First-principles data

r2SCAN+rVV10 predicts that Ga$_3$NO$_3$ (Imm2) has a volume of the conventional unit cell of 286.4 Å³, a number of formula units Z of 4 and a volume per atom of 10.23 Å³. r2SCAN gives P$_4$S (Amm2) a volume of the conventional unit cell of 249.0 Å³ and a number of formula units Z of 2. r2SCAN+U gives Co$_2$Na$_5$O$_5$ (C2/c) a volume of the conventional unit cell (Z = 8) of 1309 Å³ and a volume per atom of 13.64 Å³. GFN1-xTB (tight binding) gives Si2GeSn (P-4m2) a volume of the conventional unit cell of 99.77 Å³ and a number of formula units Z of 1. r2SCAN gives FeMn$_3$Nb$_2$ (P6$_3$/mmc) a volume of the conventional unit cell (Z = 2) of 166.4 Å³. SevenNet-0 (machine-learned potential) gives Al$_2$As$_3$Ga$_4$P$_3$ (Cm) a volume of the conventional unit cell of 532.8 Å³ and a number of formula units Z of 2. HSE06 predicts that AgHfTi (P4/nmm) has a volume of the conventional unit cell of 113.5 Å³ and a number of atoms in the cell of 6. BEEF-vdW gives Al$_3$CuHf$_2$NiPdZr (Pm) a volume of the conventional unit cell (9 atoms) of 150.9 Å³. r2SCAN+rVV10 predicts that Tl2Ge2Se5 (C2/c) has a volume of the conventional unit cell of 2079 Å³ and a number of atoms in the cell of 72. GFN1-xTB (tight binding) predicts that Ge$_3$Sn (P3m1) has a volume of the conventional unit cell of 210.1 Å³ and a number of formula units Z of 2. CHGNet 0.3.0 (machine-learned potential) predicts that NbMoC2 (Pmm2) has a volume of the conventional unit cell of 44.32 Å³, a number of formula units Z of 1 and a volume per atom of 11.08 Å³. rev-vdW-DF2 gives MnNiP$_2$S$_6$ (C2) a volume of the conventional unit cell (Z = 2) of 379.5 Å³. PBE gives RuRh (P-3m1) a volume of the conventional unit cell of 55.69 Å³ and a number of formula units Z of 2. r2SCAN gives Al$_2$F$_7$Na (I4/mmm) a volume of the conventional unit cell (Z = 2) of 197.0 Å³. r2SCAN+rVV10+SOC gives CaPdZn (Imma) a volume of the conventional unit cell of 222.7 Å³ and a number of atoms in the cell of 12. GFN1-xTB (tight binding) gives In3GaNAs3 (R3m) a volume of the conventional unit cell (hexagonal axes) of 572.3 Å³ and a number of atoms in the cell of 24.